As measured, ScBO3 (R-3c) has a density of 3.45 g/cm³ (calcite type). calcite-type scandium orthoborate (space group R-3c, no. 167) was studied in r2SCAN+rVV10, where its theoretical density equals 3.47 g/cm^3 and its E_coh equals 7.13 eV per atom. Within r2SCAN meta-GGA, B9C3N8 (space group Pm) is found to have a theoretical density of 2.17 g/cm^3, a ΔE vs. competing phases of 77 meV/atom, an E_coh of 6.88 eV per atom and a DOS at the Fermi level of 0.07 per eV per atom. tetragonal Fe4 In1 Ti5 (space group P4/mmm, no. 123) was studied in r2SCAN meta-GGA, where its theoretical density equals 6.52 g/cm^3. orthorhombic Ag1 As1 Se1 (space group Pbcn, no. 60) was studied in r2SCAN meta-GGA, where its theoretical density equals 5.70 g/cm^3, its ΔE vs. competing phases equals 22 meV/atom and its E_coh equals 2.85 eV per atom. cubic H1 Rh6 Th2 (space group Fm-3m, no. 225) was studied in r2SCAN meta-GGA, where its theoretical density equals 12.84 g/cm^3, its ΔE vs. competing phases equals -2 meV/atom, its E_coh equals 5.91 eV per atom and its DOS at the Fermi level equals 0.77 per eV per atom. Within r2SCAN meta-GGA, rhombohedral Ga2 Mg3 Se6 (space group R3, no. 146) is found to have a theoretical density of 3.90 g/cm^3, a ΔE vs. competing phases of 44 meV/atom and an E_coh of 3.45 eV per atom. monoclinic Al1 In3 P2 Sb2 (space group Cm, no. 8) was studied in r2SCAN meta-GGA, where its theoretical density equals 4.920 g/cm^3, its average nearest-neighbor distance equals 2.530 Å, its unit-cell edge length a equals 12.16 Å, its unit-cell edge length b equals 8.657 Å, its cell parameter along the c axis equals 8.684 Å and its conventional-cell β equals 90.48 °. Within r2SCAN+U, rhombohedral As2 Ni2 O8 Sr1 (space group R-3, no. 148) is found to have a theoretical density of 5.11 g/cm^3 and a ΔE vs. competing phases of 5 meV/atom. AcNiO3 (space group Pm-3m) was studied in r2SCAN meta-GGA, where its theoretical density equals 9.40 g/cm^3, its ΔE vs. competing phases equals -132 meV/atom, its E_coh equals 5.82 eV per atom and its DOS at the Fermi level equals 0.11 per eV per atom. non-crystalline Zn0.76Mg0.24O was studied in r2SCAN+rVV10 (remark: a learned potential made the glass), where its mass per unit volume equals 4.88 g/cm^3. Within r2SCAN meta-GGA, a-Cr18Fe53P20Zr9 (remark: a learned potential made the glass) is found to have a mass per unit volume of 6.73 g/cm^3. Within r2SCAN meta-GGA, trigonal Mg5 Se2 Te4 Zn1 (space group P3m1, no. 156) is found to have a theoretical density of 3.906 g/cm^3, an average nearest-neighbor distance of 2.652 Å, a unit-cell edge length a of 4.403 Å and a mean bond length between the Mg site and its 4 nearest neighbours of 2.708 Å. cubic Ag1 Cu4 Pr1 (space group F-43m, no. 216) was studied in r2SCAN meta-GGA, where its theoretical density equals 8.89 g/cm^3, its ΔE vs. competing phases equals -4 meV/atom and its DOS at the Fermi level equals 0.40 per eV per atom. non-crystalline Zr0.58Ti0.3Si0.12O2 was studied in r2SCAN+rVV10 (remark: a learned potential made the glass), where its mass per unit volume equals 4.70 g/cm^3. tetragonal Ga1 Zn2 Zr1 (space group P4/mmm, no. 123) was studied in r2SCAN meta-GGA, where its theoretical density equals 7.39 g/cm^3, its ΔE vs. competing phases equals -11 meV/atom, its E_coh equals 3.34 eV per atom and its DOS at the Fermi level equals 0.29 per eV per atom. orthorhombic Co2 In1 La2 (space group Cmmm, no. 65) was studied in r2SCAN meta-GGA, where its theoretical density equals 7.05 g/cm^3, its ΔE vs. competing phases equals 61 meV/atom, its E_coh equals 4.19 eV per atom and its DOS at the Fermi level equals 0.47 per eV per atom. Within r2SCAN+U, Ca3Co2O6 (space group C2/c) is found to have a theoretical density of 4.50 g/cm^3. hexagonal O3 Pd1 Sr1 (space group P63mc, no. 186) was studied in HSE06 hybrid DFT, where its theoretical density equals 5.726 g/cm^3, its average nearest-neighbor distance equals 2.088 Å, its unit-cell edge length a equals 5.533 Å, its cell parameter along the c axis equals 5.295 Å and its mean bond length between the Sr site and its 9 nearest neighbours equals 2.763 Å. Within r2SCAN+rVV10, orthorhombic Ga1 Sb3 Sn1 Zn1 (space group Imm2, no. 44) is found to have a theoretical density of 5.66 g/cm^3, a ΔE vs. competing phases of 32 meV/atom, an E_coh of 2.85 eV per atom and a DOS at the Fermi level of 0.00 per eV per atom. Within r2SCAN+rVV10, trigonal As1 Sb1 Sn2 Te2 (space group P3m1, no. 156) is found to have a theoretical density of 6.42 g/cm^3, an E_coh of 3.13 eV per atom and a DOS at the Fermi level of 0.051 per eV per atom. In the lab, ZnGa2Te4 (phase not stated) shows a density of 5.67 g/cm³ (structure assignment uncertain). tetragonal zinc gallium telluride (space group I-42m, no. 121) was studied in r2SCAN+rVV10, where its theoretical density equals 5.67 g/cm^3 and its E_coh equals 2.98 eV per atom. orthorhombic B4 Sc1 W1 (space group Cmmm, no. 65) was studied in r2SCAN meta-GGA, where its theoretical density equals 7.60 g/cm^3, its ΔE vs. competing phases equals 127 meV/atom, its E_coh equals 6.73 eV per atom and its DOS at the Fermi level equals 0.07 per eV per atom. amorphous Ta51Ti28Al16Nb5 oxide was studied in r2SCAN+rVV10 (remark: a learned potential made the glass), where its mass per unit volume equals 6.03 g/cm^3. amorphous Si72La28 oxide was studied in r2SCAN+rVV10 (remark: a learned potential made the glass), where its mass per unit volume equals 3.58 g/cm^3.